TbYO$_4$H$_2$ (Pm, monoclinic); DFT (r2SCAN) (remark: 4f levels left out); ρ: 5.86 g cm⁻³
GaGe$_2$Sb (I$\bar{4}$2d, tetragonal); r2SCAN+rVV10; bulk modulus divided by modulus of rigidity: 1.50; longitudinal acoustic velocity: 4.57 km/s; transverse wave speed c$_T$: 2.71 km/s; mean acoustic wave velocity: 3.01 km/s; θ$_{Debye}$: 303 K; minimum lattice thermal conductivity κ$_{min}$: 0.64 W m-1 K-1
CaLa3Co2O8 (Cm); r2SCAN+U; shear modulus G: 66.8 GPa; Young's modulus E: 173 GPa; Poisson's ratio: 0.29; ρ: 6.31 g cm⁻³; bulk modulus: 138 GPa; universal anisotropy: 0.20
GaTi$_5$Sb$_3$ (P6$_3$/mcm, hexagonal); DFT (r2SCAN); Ti 3d partial density of states at the Fermi level per eV per Ti atom: 0.83; Ga 4s partial density of states at the Fermi level per eV per Ga atom: 0.012; Ga 4p partial density of states at the Fermi level per eV per Ga atom: 0.087; Sb 5s partial density of states at the Fermi level per eV per Sb atom: 0.008; Sb 5p partial density of states at the Fermi level per eV per Sb atom: 0.068
HfNiSi₂Zr (C2/m, #12); DFT (r2SCAN); shear modulus G: 85.3 GPa; Young's modulus E: 219 GPa; Poisson's ratio: 0.28; ρ: 8.12 g cm⁻³; bulk modulus: 169 GPa; universal anisotropy: 0.51
orthorhombic Zn$_2$BaAs$_2$; HSE06+SOC; a-axis electrical conductivity per relaxation time σ/τ of the undoped material at 600 K: 0.0030 ×10¹⁸ per Ω m s; a-axis electrical conductivity per relaxation time σ/τ of the undoped material at 900 K: 0.051 ×10¹⁸ per Ω m s; σ$_{bb}$/τ at zero doping and T = 600 K: 0.0045 ×10¹⁸ per Ω m s; σ$_{bb}$/τ at zero doping and T = 900 K: 0.094 ×10¹⁸ per Ω m s
InNbO4 (P2/c), -1% biaxial strain in the (001) plane; DD-RSH-CAM; calculated band-gap energy: 5.9 eV
TlSbTeO$_6$ (P312, trigonal); DFT (r2SCAN); heat of formation: -1.2 eV atom⁻¹
FeCuBaF$_7$ (Cc, monoclinic), at T = 300 K; r2SCAN+U; phonon frequency below which 50% of the heat is carried for a grain size of 100 nm: 44 cm^-1; phonon frequency below which 90% of the heat is carried for a grain size of 100 nm: 159 cm^-1
W$_2$Ag$_2$O$_7$(011) surface (P$\bar{1}$, triclinic), top layer Ag, then O; DFT (r2SCAN); vertical relaxation of surface silver (negative towards the centre of the slab): -0.45 angstrom
LiNbO3-type SnZnO$_3$ (R3c, rhombohedral), Sn-on-Zn antisite; r2SCAN with HSE06 band edges (remark: further charges may be stable); (2+/+) defect level above the top of the valence band: 3.09 eV; (2+/+) defect level below the bottom of the conduction band: 0.05 eV; (+/0) defect level above the top of the valence band: 3.13 eV; (+/0) defect level below the bottom of the conduction band: 0.01 eV
Ag$_6$Sr$_{12}$Ba (Im$\bar{3}$, cubic); DFT (r2SCAN); bulk modulus B$_0$: 16 GPa